Calculations on orthorhombic ZrZn (Pnma) with r2SCAN+SOC yield a conventional cell volume (8 atoms) of 149.0 Å³. Calculations on Cu2S (P42/mnm) with r2SCAN+rVV10 yield a volume of the unit cell of 175.4 Å³ and a number of formula units Z of 4. With SevenNet-0 (machine-learned potential), we obtain for monoclinic Ca<sub>2</sub>MgO<sub>2</sub>I<sub>2</sub> (C2/m) a cell volume V (Z = 2) of 330.8 Å³. With rev-vdW-DF2, we obtain for monoclinic Sn<sub>2</sub>S<sub>3</sub>Se (Pm) a cell volume of 145.9 Å³ and a number of formula units Z of 1. With PET-MAD-S 1.6 (machine-learned potential), we obtain for rhombohedral AlBSb<sub>2</sub> (R3m) a unit cell volume (hexagonal axes, 12 atoms) of 283.3 Å³. With r2SCAN+U, we obtain for monoclinic Cs<sub>2</sub>Mo<sub>3</sub>O<sub>10</sub> (C2/c) a conventional cell volume (Z = 4) of 1173 Å³. Calculations on monoclinic MgZn<sub>2</sub>O<sub>3</sub> (Cm) with rigid-ion Morse (force field) yield a cell volume V (24 atoms) of 282.5 Å³ and a volume per atom of 11.77 Å³. Calculations on ordered CdS0.25Se0.25Te0.5 (No. 47) with PBEsol yield a cell volume of 193.6 Å³ and a number of atoms in the cell of 8. Calculations on MgMo5Se8 (F-43m) with GFN1-xTB (tight binding) yield a unit-cell volume (56 atoms) of 1264 Å³. With PBEsol, we obtain for orthorhombic Hg<sub>4</sub>ZnS<sub>4</sub>Te (Imm2) a volume of the conventional unit cell (20 atoms) of 512.5 Å³. With PBEsol, we obtain for L12 Pt<sub>3</sub>Sn (Pm-3m) a unit cell volume of 64.29 Å³, a number of atoms in the cell of 4 and a volume per atom of 16.07 Å³. Calculations on monoclinic Mg<sub>2</sub>SnSiN<sub>4</sub> (Pm) with r2SCAN yield a unit-cell volume of 98.29 Å³ and a number of formula units Z of 1. Calculations on VAu4 (C2/m) with HISS yield a cell volume of 173.6 Å³ and a number of atoms in the cell of 10. With r2SCAN, we obtain for Li2ZnAl (Fm-3m) a unit cell volume (16 atoms) of 233.9 Å³. Calculations on ZrRuPtSi2 (I-4m2) with SCAN yield a conventional cell volume (Z = 2) of 152.7 Å³. With r2SCAN, we obtain for Ca2TiSiO6 (Fm-3m) a unit-cell volume (Z = 4) of 407.3 Å³.